DFT results

According to r²SCAN+rVV10, CsLiCr2As2 (P4/nmm) has a unit cell volume of 273.1 Å³ and a number of formula units Z of 2.
At the r²SCAN level, MgTi5 (#187) shows a conventional cell volume (6 atoms) of 108.1 Å³.
At the r²SCAN level, AgMg2AlTe4 (I-4) shows a conventional cell volume of 516.3 Å³ and a number of formula units Z of 2.
At the MACE-MPA-0 (machine-learned potential) level, BaNiSn3 (#107) shows a cell volume (Z = 2) of 263.5 Å³.
According to GGA-PBE, TiVRhAl (F-43m) has a unit-cell volume of 235.5 Å³ and a number of atoms in the cell of 16.
At the PET-OMat-S (machine-learned potential) level, C6NbSi5 (#156) shows a unit-cell volume of 133.6 Å³ and a number of atoms in the cell of 12.
At the PBE+D3(BJ) level, MgP2Si (#33) shows a volume of the conventional unit cell of 332.6 Å³, a number of formula units Z of 4 and a volume per atom of 20.79 Å³.
At the SevenNet-0 (machine-learned potential) level, Ag2Cu2In4Ni5Pd3 (#8) shows a unit cell volume of 484.7 Å³, a number of formula units Z of 2 and a volume per atom of 15.15 Å³.
At the PET-OMat-S (machine-learned potential) level, BaCu2Al (P63/mmc) shows a conventional cell volume (Z = 2) of 185.1 Å³ and a volume per atom of 23.13 Å³.
According to r²SCAN, AlCLa (#63) has a volume of the unit cell of 226.8 Å³ and a number of atoms in the cell of 12.
At the r²SCAN level, AsTiZr (#139) shows a unit-cell volume of 212.3 Å³ and a number of formula units Z of 4.
At the r²SCAN+rVV10 level, IrLa2Te (#166) shows a volume of the unit cell (hexagonal axes) of 358.8 Å³, a number of atoms in the cell of 12 and a volume per atom of 29.90 Å³.
At the MS-PBEl level, cubic perovskite Br3CaRb shows a cell volume of 196.3 Å³, a number of atoms in the cell of 5 and a volume per atom of 39.26 Å³.
According to PET-OMat-S (machine-learned potential), AlN4Sc2Y (#12) has a cell volume V (Z = 2) of 187.3 Å³ and a volume per atom of 11.71 Å³.
At the GGA-PBEsol level, AgAsFeO4 (#82) shows a cell volume of 194.6 Å³ and a number of formula units Z of 2.
According to r²SCAN, ZnTi6N4 (Cmcm) has a unit cell volume (44 atoms) of 494.6 Å³.
At the r²SCAN level, Ca24CrO36Ru5 (#147) shows a unit cell volume (66 atoms) of 834.2 Å³ and a volume per atom of 12.64 Å³.
At the r²SCAN+rVV10 level, Y2OI3 (C2/m) shows a conventional cell volume of 779.0 Å³, a number of atoms in the cell of 24 and a volume per atom of 32.46 Å³.
According to WC, HgMgOS5Si2 (#1) has a volume of the conventional unit cell of 174.9 Å³, a number of formula units Z of 1 and a volume per atom of 17.49 Å³.
At the HSEsol level, AuCuLu2 (#26) shows a unit cell volume of 169.1 Å³ and a number of atoms in the cell of 8.
At the MACE-MPA-0 (machine-learned potential) level, Ga2InN3 (#44) shows a unit-cell volume (12 atoms) of 155.5 Å³.
According to GGA-PBEsol, LiO (#189) has a unit cell volume (12 atoms) of 96.62 Å³ and a volume per atom of 8.052 Å³.
According to r²SCAN, Al6As4PSb (#8) has a unit cell volume of 563.0 Å³, a number of atoms in the cell of 24 and a volume per atom of 23.46 Å³.
At the r²SCAN level, Fe3RuRh2 (P-3m1) shows a unit-cell volume of 80.70 Å³, a number of formula units Z of 1 and a volume per atom of 13.45 Å³.
According to r²SCAN, OsSeS (Pmn21) has a unit cell volume of 102.2 Å³ and a number of atoms in the cell of 6.
According to BLYP, sulvanite Cu3S4V (#215) has a cell volume V of 173.4 Å³, a number of atoms in the cell of 8 and a volume per atom of 21.67 Å³.
According to MACE-MPA-0 (machine-learned potential), S2Zr (#227) has a volume of the conventional unit cell (48 atoms) of 1164 Å³.
According to DFT-LDA, wurtzite OZn has a unit cell volume (4 atoms) of 46.07 Å³ and a volume per atom of 11.52 Å³.
According to HSE, Cu2In2Sb (#164) has a volume of the conventional unit cell (Z = 1) of 105.8 Å³ and a volume per atom of 21.15 Å³.
According to GGA-PBEsol, As2Zn3 (#137) has a conventional cell volume of 796.5 Å³, a number of atoms in the cell of 40 and a volume per atom of 19.91 Å³.
At the PET-OMAD-S (machine-learned potential) level, Ba2Ag4InPb3 (P-4m2) shows a volume of the unit cell (10 atoms) of 272.3 Å³ and a volume per atom of 27.23 Å³.
At the r²SCAN level, GdRh2B2C (I4/mmm) shows a unit cell volume (Z = 2) of 148.3 Å³.